DFT results

Ni2Al (space group C2/m); r²SCAN; states at the Fermi level per eV per atom of its element (Ni 3d) 0.50; states at the Fermi level per eV per atom of its element (Al 3p) 0.19
HfZn2Si (space group P4/mmm); r²SCAN; states at the Fermi level per eV per atom of its element (Hf 5d) 0.57; states at the Fermi level per eV per atom of its element (Zn 3d) 0.011; states at the Fermi level per eV per atom of its element (Si 3p) 0.17
HfTi4Bi4 (space group I4/m); r²SCAN; states at the Fermi level per eV per atom of its element (Hf 5d) 0.58; states at the Fermi level per eV per atom of its element (Ti 3d) 0.86; states at the Fermi level per eV per atom of its element (Bi 6s) 0.007; states at the Fermi level per eV per atom of its element (Bi 6p) 0.13
Ta6S (space group C2/c); r²SCAN; states at the Fermi level per eV per atom of its element (Ta 5d) 0.55; states at the Fermi level per eV per atom of its element (S 3p) 0.067
Ba2Ag3Sn5 (space group P-4m2); r²SCAN; states at the Fermi level per eV per atom of its element (Ba 5d) 0.36; states at the Fermi level per eV per atom of its element (Ag 4d) 0.033; states at the Fermi level per eV per atom of its element (Sn 5s) 0.059; states at the Fermi level per eV per atom of its element (Sn 5p) 0.32
DyCoGe (space group Pnma); r²SCAN; states at the Fermi level per eV per atom of its element (Dy 5d) 0.41; states at the Fermi level per eV per atom of its element (Co 3d) 0.60; states at the Fermi level per eV per atom of its element (Ge 4s) 0.017; states at the Fermi level per eV per atom of its element (Ge 4p) 0.24
MgPdAuIn (space group F-43m); r²SCAN; states at the Fermi level per eV per atom of its element (Pd 4d) 0.19; states at the Fermi level per eV per atom of its element (Au 5d) 0.067; states at the Fermi level per eV per atom of its element (In 5s) 0.093; states at the Fermi level per eV per atom of its element (In 5p) 0.46
Co2TiGe (space group Fm-3m); r²SCAN; states at the Fermi level per eV per atom of its element (Co 3d) 0.14; states at the Fermi level per eV per atom of its element (Ti 3d) 0.35; states at the Fermi level per eV per atom of its element (Ge 4s) 0.006; states at the Fermi level per eV per atom of its element (Ge 4p) 0.086
CaTi2Rh2 (space group I4/mmm); r²SCAN; states at the Fermi level per eV per atom of its element (Ca 3d) 0.35; states at the Fermi level per eV per atom of its element (Ti 3d) 1.39; states at the Fermi level per eV per atom of its element (Rh 4d) 0.23
Ba5Al2Ge7 (space group C2/m); r²SCAN; states at the Fermi level per eV per atom of its element (Ba 5d) 0.42; states at the Fermi level per eV per atom of its element (Al 3p) 0.21; states at the Fermi level per eV per atom of its element (Ge 4s) 0.021; states at the Fermi level per eV per atom of its element (Ge 4p) 0.21
Cu2Zn3 (space group Imma); r²SCAN; states at the Fermi level per eV per atom of its element (Cu 3d) 0.062; states at the Fermi level per eV per atom of its element (Zn 3d) 0.005
Y3Zn3Al2 (space group Cmcm); r²SCAN; states at the Fermi level per eV per atom of its element (Y 4d) 1.15; states at the Fermi level per eV per atom of its element (Zn 3d) 0.018; states at the Fermi level per eV per atom of its element (Al 3p) 0.33
GdFe4P12 (space group Im-3); r²SCAN; states at the Fermi level per eV per atom of its element (Gd 5d) 0.050; states at the Fermi level per eV per atom of its element (Gd 4f) 0.041; states at the Fermi level per eV per atom of its element (Fe 3d) 0.68; states at the Fermi level per eV per atom of its element (P 3p) 0.14
Cu2PtGa (space group P4/mmm); r²SCAN; states at the Fermi level per eV per atom of its element (Cu 3d) 0.17; states at the Fermi level per eV per atom of its element (Pt 5d) 0.40; states at the Fermi level per eV per atom of its element (Ga 4s) 0.060; states at the Fermi level per eV per atom of its element (Ga 4p) 0.56
BaIn2Sn (space group P21/m); r²SCAN; states at the Fermi level per eV per atom of its element (Ba 5d) 0.42; states at the Fermi level per eV per atom of its element (In 5s) 0.075; states at the Fermi level per eV per atom of its element (In 5p) 0.29; states at the Fermi level per eV per atom of its element (Sn 5s) 0.044; states at the Fermi level per eV per atom of its element (Sn 5p) 0.20
SrMgSn2 (space group Pnma); r²SCAN; states at the Fermi level per eV per atom of its element (Sr 4d) 0.18; states at the Fermi level per eV per atom of its element (Sn 5s) 0.053; states at the Fermi level per eV per atom of its element (Sn 5p) 0.21
MoAl3 (space group C2/m); r²SCAN; states at the Fermi level per eV per atom of its element (Mo 4d) 0.038; states at the Fermi level per eV per atom of its element (Al 3p) 0.015
Mg8Pd2Zn (space group Cm); r²SCAN; states at the Fermi level per eV per atom of its element (Pd 4d) 0.094; states at the Fermi level per eV per atom of its element (Zn 3d) 0.004
Zr2N (space group I41/amd); r²SCAN; states at the Fermi level per eV per atom of its element (Zr 4d) 0.55; states at the Fermi level per eV per atom of its element (N 2p) 0.064
LaIrPt (space group Imma); r²SCAN; states at the Fermi level per eV per atom of its element (La 5d) 0.60; states at the Fermi level per eV per atom of its element (La 4f) 0.090; states at the Fermi level per eV per atom of its element (Ir 5d) 0.54; states at the Fermi level per eV per atom of its element (Pt 5d) 0.31
Ti3Ge (space group Pm-3m); r²SCAN; states at the Fermi level per eV per atom of its element (Ti 3d) 0.91; states at the Fermi level per eV per atom of its element (Ge 4s) 0.012; states at the Fermi level per eV per atom of its element (Ge 4p) 0.27
Tl2InPaTe4 (space group P2/m); r2SCAN+rVV10; states at the Fermi level per eV per atom of its element (Te 5s) 0.009; states at the Fermi level per eV per atom of its element (Te 5p) 0.16
YIrZn11 (space group C2/m); r²SCAN; states at the Fermi level per eV per atom of its element (Y 4d) 0.93; states at the Fermi level per eV per atom of its element (Ir 5d) 0.58; states at the Fermi level per eV per atom of its element (Zn 3d) 0.009
YSc6Zr (space group P-6m2); r²SCAN; states at the Fermi level per eV per atom of its element (Y 4d) 0.81; states at the Fermi level per eV per atom of its element (Sc 3d) 0.85; states at the Fermi level per eV per atom of its element (Zr 4d) 1.42
Y4C2TeS (space group P-6m2); r²SCAN; states at the Fermi level per eV per atom of its element (Y 4d) 0.15; states at the Fermi level per eV per atom of its element (C 2p) 0.041; states at the Fermi level per eV per atom of its element (Te 5s) 0.001; states at the Fermi level per eV per atom of its element (Te 5p) 0.26; states at the Fermi level per eV per atom of its element (S 3p) 0.013
Ta6CrFe5 (space group Cmmm); r²SCAN; states at the Fermi level per eV per atom of its element (Ta 5d) 0.50; states at the Fermi level per eV per atom of its element (Cr 3d) 0.46; states at the Fermi level per eV per atom of its element (Fe 3d) 0.50
Ti6Au2ON (space group Fm-3m); r²SCAN; states at the Fermi level per eV per atom of its element (Ti 3d) 0.63; states at the Fermi level per eV per atom of its element (Au 5d) 0.092; states at the Fermi level per eV per atom of its element (O 2p) 0.030; states at the Fermi level per eV per atom of its element (N 2p) 0.033
MnAu8In2 (space group C2/m); r²SCAN; states at the Fermi level per eV per atom of its element (Mn 3d) 0.34; states at the Fermi level per eV per atom of its element (Au 5d) 0.076; states at the Fermi level per eV per atom of its element (In 5s) 0.13; states at the Fermi level per eV per atom of its element (In 5p) 0.37
SrZnBi2 (space group Pnma); r2SCAN+rVV10; states at the Fermi level per eV per atom of its element (Sr 4d) 0.12; states at the Fermi level per eV per atom of its element (Zn 3d) 0.001; states at the Fermi level per eV per atom of its element (Bi 6s) 0.003; states at the Fermi level per eV per atom of its element (Bi 6p) 0.10
CaSnB (space group P-6m2); r²SCAN; states at the Fermi level per eV per atom of its element (Ca 3d) 0.45; states at the Fermi level per eV per atom of its element (B 2p) 0.22; states at the Fermi level per eV per atom of its element (Sn 5s) 0.016; states at the Fermi level per eV per atom of its element (Sn 5p) 0.14
Y2PdAl (space group Fm-3m); r²SCAN; states at the Fermi level per eV per atom of its element (Y 4d) 0.65; states at the Fermi level per eV per atom of its element (Pd 4d) 0.45; states at the Fermi level per eV per atom of its element (Al 3p) 0.93
Pt5In (space group C2/m); r²SCAN; states at the Fermi level per eV per atom of its element (Pt 5d) 1.06; states at the Fermi level per eV per atom of its element (In 5s) 0.051; states at the Fermi level per eV per atom of its element (In 5p) 0.13